Task: estimate the PBEsol result for trigonal GeSi2 (P-3m1).
Answer: cell volume V 126.0 Å³ and number of atoms in the cell 6

Task: estimate the HSE06 result for orthorhombic K2CuCl (Cmcm).
Answer: cell volume V 539.5 Å³ and number of atoms in the cell 16

Q: What does r²SCAN give for CsLiCdS2 (P3m1)?
A: The cell volume V (Z = 1) is 131.5 Å³.

Q: What does PBEsol give for tetragonal TlYGe2N4 (I-4)?
A: The cell volume V is 228.9 Å³ and the number of formula units Z is 2.

Task: estimate the SevenNet-l3i5 (machine-learned potential) result for B2 MnHg (remark: not the ground state).
Answer: cell volume V (2 atoms) 37.04 Å³ and volume per atom 18.52 Å³

Task: estimate the HSE06 result for monoclinic Ba2SrZn3O6 (C2).
Answer: cell volume V 390.4 Å³ and number of atoms in the cell 24

Q: What does LDA give for trigonal Ga4TeSe2S (P3m1)?
A: The cell volume V is 193.4 Å³ and the number of formula units Z is 1.

Task: estimate the r²SCAN result for HfZrTi2N4 (R3m).
Answer: cell volume V (hexagonal axes, 24 atoms) 256.5 Å³ and volume per atom 10.69 Å³

Q: What does PBEsol give for Ga3Al2P5 (R3m)?
A: The cell volume V (hexagonal axes, 30 atoms) is 607.2 Å³.

Task: estimate the r²SCAN result for orthorhombic UFe2B6 (Immm).
Answer: cell volume V 159.1 Å³ and number of formula units Z 2

Q: What does MACE-MPA-0 (machine-learned potential) give for tetragonal WMoN (I41md)?
A: The cell volume V is 146.4 Å³, the number of atoms in the cell is 12 and the volume per atom is 12.20 Å³.

Task: estimate the r²SCAN result for hexagonal NaH2Cl (P63/mmc).
Answer: cell volume V (8 atoms) 118.7 Å³

Task: estimate the r²SCAN result for cubic Ag7Sb (Fm-3m).
Answer: cell volume V (Z = 4) 586.2 Å³

Q: What does rigid-ion Morse (force field) give for monoclinic ZnGe2O5 (C2/c)?
A: The cell volume V is 360.3 Å³ and the number of formula units Z is 4.

Q: What does PBEsol give for rhombohedral FeCoNi6 (R-3m)?
A: The cell volume V (hexagonal axes, 24 atoms) is 254.7 Å³.

Q: What does LDA+U give for double perovskite Sr2CrNbO6 (remark: not the ground state)?
A: The cell volume V (40 atoms) is 475.4 Å³.